{"compound": "AgBiO2", "space_group": "P4mm, #99", "method": "DFT (PBEsol)", "unit cell volume (4 atoms) [Å³]": 59.70, "volume per atom [Å³]": 14.93}
{"compound": "full-Heusler Pd2HfGa", "method": "AM05", "unit cell volume (16 atoms) [Å³]": 253.8}
{"compound": "alpha-calcium tetraborate", "method": "HSE06 hybrid DFT", "unit cell volume (96 atoms) [Å³]": 961.9}
{"compound": "ordered Ge0.5Si2.5N4", "space_group": "I-4, #82", "method": "DFT (PBEsol)", "unit cell volume (28 atoms) [Å³]": 276.1}
{"compound": "ZnFe3O6", "space_group": "R3, #146", "method": "r2SCAN meta-GGA", "unit cell volume (hexagonal axes) [Å³]": 591.6, "number of formula units Z": 6}
{"compound": "PbTe", "space_group": "P63/mmc", "method": "HSE03", "unit cell volume [Å³]": 141.1, "number of atoms in the cell": 4}
{"compound": "W2CCl2", "space_group": "R-3m, #166", "method": "r2SCAN+rVV10", "unit cell volume (hexagonal axes, 15 atoms) [Å³]": 249.6}
{"compound": "KNaBeGeI6", "space_group": "R3, #146", "method": "DFT (PBEsol)", "unit cell volume (hexagonal axes, 30 atoms) [Å³]": 1169}
{"compound": "SrTl2P2", "space_group": "P63/mmc, #194", "method": "optPBE-vdW", "unit cell volume (Z = 2) [Å³]": 290.8}
{"compound": "CaHfN2", "space_group": "R-3m", "method": "r2SCAN meta-GGA", "unit cell volume (hexagonal axes) [Å³]": 155.9, "number of formula units Z": 3}
{"compound": "K2VO2N", "space_group": "Cmce, #64", "method": "r2SCAN+rVV10", "unit cell volume [Å³]": 805.9, "number of formula units Z": 8}
{"compound": "Na2AgTlBr3Cl3", "space_group": "P1", "method": "r2SCAN meta-GGA", "unit cell volume (10 atoms) [Å³]": 274.2, "volume per atom [Å³]": 27.42}
{"compound": "SnBr3", "space_group": "R-3, #148", "method": "r2SCAN+D3(BJ)", "unit cell volume (hexagonal axes, Z = 6) [Å³]": 947.1, "volume per atom [Å³]": 39.46}
{"compound": "GaPO4", "space_group": "C2221", "method": "DFT (PBE)", "unit cell volume [Å³]": 360.7, "number of formula units Z": 4}
{"compound": "AgScHfO4", "space_group": "Pnma, #62", "method": "r2SCAN meta-GGA", "unit cell volume [Å³]": 346.9, "number of formula units Z": 4}
{"compound": "ordered Mg0.25Cd0.5Hg0.25S", "space_group": "I-42m, #121", "method": "mBEEF", "unit cell volume [Å³]": 400.4, "number of atoms in the cell": 16, "volume per atom [Å³]": 25.02}
{"compound": "tetragonal erbium phosphate", "method": "PBE+D3", "unit cell volume [Å³]": 282.0, "number of atoms in the cell": 24, "volume per atom [Å³]": 11.75}
{"compound": "Sr6Al4AsP7", "space_group": "P1", "method": "DFT (PBEsol)", "unit cell volume (18 atoms) [Å³]": 440.9}
{"compound": "Nb2PtAl3", "space_group": "P63/mmc, #194", "method": "DFT (PBEsol)", "unit cell volume (12 atoms) [Å³]": 185.1}
{"compound": "ordered Sn0.25Si0.25Ge0.5", "space_group": "R3m, #160", "method": "SCAN", "unit cell volume (hexagonal axes, 12 atoms) [Å³]": 298.7}
{"compound": "BaCrRuH6", "space_group": "C2/c, #15", "method": "r2SCAN meta-GGA", "unit cell volume [Å³]": 482.0, "number of formula units Z": 4}
{"compound": "Cr8O21", "space_group": "P1", "method": "r2SCAN+U", "unit cell volume [Å³]": 407.2, "number of formula units Z": 1, "volume per atom [Å³]": 14.04}
{"compound": "CoPd5", "space_group": "Cmmm, #65", "method": "PET-OMat-S (machine-learned potential)", "unit cell volume [Å³]": 176.5, "number of atoms in the cell": 12}
{"compound": "TaMoB4", "space_group": "P6/mmm, #191", "method": "r2SCAN meta-GGA", "unit cell volume [Å³]": 53.52, "number of atoms in the cell": 6}